r2SCAN meta-GGA run on hexagonal La2Mg6Zn3 (space group P-62m) finished: L* value = 85, CIELAB a* = -3, CIELAB b* = 7, C* (CIELAB color) = 8
r2SCAN meta-GGA run on YZnSn2 (space group P4/mmm) finished: L* value = 85, CIELAB a* = 2, CIELAB b* = 1, C* (CIELAB color) = 2
r2SCAN meta-GGA run on HoIrSi (space group Pnma) finished: L* value = 70, CIELAB a* = -1, CIELAB b* = -1, C* (CIELAB color) = 1
r2SCAN meta-GGA run on Zr2TaB6 (space group P6/mmm) finished: L* value = 74, CIELAB a* = 3, CIELAB b* = 0.00, C* (CIELAB color) = 3
r2SCAN meta-GGA run on Ba3ZrRu2O9 (space group P63/mmc) finished: L* value = 58, CIELAB a* = 2, CIELAB b* = 17, C* (CIELAB color) = 17
r2SCAN meta-GGA run on trigonal BiPtTeO6 (space group P-31c) finished: L* value = 53, CIELAB a* = -6, CIELAB b* = -7, C* (CIELAB color) = 9
r2SCAN meta-GGA run on tetragonal CaPd8Pt4 (space group I4/mmm) finished: L* value = 84, CIELAB a* = 2, CIELAB b* = 3, C* (CIELAB color) = 4
r2SCAN meta-GGA run on orthorhombic Hf6NbAl5 (space group Cmmm) finished: L* value = 79, CIELAB a* = 2, CIELAB b* = 0.00, C* (CIELAB color) = 2
r2SCAN meta-GGA run on Zr4CO (space group P2/m) finished: L* value = 73, CIELAB a* = 1, CIELAB b* = 5, C* (CIELAB color) = 5
r2SCAN meta-GGA run on Y6PtAu5 (space group Immm) finished: L* value = 68, CIELAB a* = 8, CIELAB b* = 10, C* (CIELAB color) = 13
r2SCAN meta-GGA run on tetragonal KCu2Se2 (space group I4/mmm) finished: L* value = 50, CIELAB a* = -15, CIELAB b* = 14, C* (CIELAB color) = 20
r2SCAN meta-GGA run on tetragonal Ca2Rh3ZnAs4 (space group P-4m2) finished: L* value = 72, CIELAB a* = 1, CIELAB b* = 14, C* (CIELAB color) = 14
r2SCAN meta-GGA run on Sc6CuAl5 (space group Cmmm) finished: L* value = 80, CIELAB a* = 0.00, CIELAB b* = 5, C* (CIELAB color) = 5
r2SCAN meta-GGA run on tetragonal V2CrFe (space group P4/mmm) finished: L* value = 78, CIELAB a* = 0.00, CIELAB b* = -2, C* (CIELAB color) = 2
r2SCAN meta-GGA run on orthorhombic Ca2Zn3Ge (space group Fmmm) finished: L* value = 82, CIELAB a* = -2, CIELAB b* = 10, C* (CIELAB color) = 11
r2SCAN meta-GGA run on monoclinic La2Au2In3 (space group C2/m) finished: L* value = 81, CIELAB a* = 0.00, CIELAB b* = 6, C* (CIELAB color) = 6
r2SCAN+rVV10 run on tetragonal La3AsP2 (space group I4/mmm) finished: L* value = 63, CIELAB a* = 3, CIELAB b* = 1, C* (CIELAB color) = 3
r2SCAN meta-GGA run on YFeBC (space group P4/nmm) finished: L* value = 73, CIELAB a* = -1, CIELAB b* = 1, C* (CIELAB color) = 1
r2SCAN meta-GGA run on Mg8Ir2Sn (space group Immm) finished: L* value = 79, CIELAB a* = 0.00, CIELAB b* = -3, C* (CIELAB color) = 3
r2SCAN meta-GGA run on orthorhombic Zn9In3Ga2 (space group Immm) finished: L* value = 95, CIELAB a* = 1, CIELAB b* = -1, C* (CIELAB color) = 2
r2SCAN meta-GGA run on ScHfCuZn (space group P4mm) finished: L* value = 75, CIELAB a* = 1, CIELAB b* = 4, C* (CIELAB color) = 4
r2SCAN meta-GGA run on LaAl6 (space group P4/nbm) finished: L* value = 85, CIELAB a* = -1, CIELAB b* = -6, C* (CIELAB color) = 6
r2SCAN meta-GGA run on tetragonal CaMg2Ag (space group P4/nmm) finished: L* value = 93, CIELAB a* = -2, CIELAB b* = 1, C* (CIELAB color) = 2
r2SCAN meta-GGA run on Ta3Nb2Fe2 (space group I4/mmm) finished: L* value = 83, CIELAB a* = 0.00, CIELAB b* = 5, C* (CIELAB color) = 5
r2SCAN meta-GGA run on rhombohedral Co2AuSn4 (space group R-3m) finished: L* value = 78, CIELAB a* = 0.00, CIELAB b* = -1, C* (CIELAB color) = 1
r2SCAN meta-GGA run on trigonal Y2HfN3 (space group P-3m1) finished: L* value = 40, CIELAB a* = 58, CIELAB b* = -7, C* (CIELAB color) = 58
r2SCAN+rVV10 run on monoclinic Ba2PtGaN (space group P21/m) finished: L* value = 66, CIELAB a* = -3, CIELAB b* = -6, C* (CIELAB color) = 7
r2SCAN meta-GGA run on tetragonal SrSc2In3 (space group P4/mmm) finished: L* value = 79, CIELAB a* = -2, CIELAB b* = 6, C* (CIELAB color) = 7
r2SCAN+rVV10 run on tetragonal La2YTe4 (space group I-42d) finished: L* value = 65, CIELAB a* = -5, CIELAB b* = -3, C* (CIELAB color) = 6
r2SCAN meta-GGA run on tetragonal Pd2Zn2In (space group P4/mbm) finished: L* value = 83, CIELAB a* = 0.00, CIELAB b* = 5, C* (CIELAB color) = 5
r2SCAN meta-GGA run on monoclinic Ca2HfTiP4 (space group P2/m) finished: L* value = 66, CIELAB a* = 8, CIELAB b* = 5, C* (CIELAB color) = 9
r2SCAN meta-GGA run on tetragonal ScMgPt6 (space group P4/mmm) finished: L* value = 80, CIELAB a* = -2, CIELAB b* = -12, C* (CIELAB color) = 12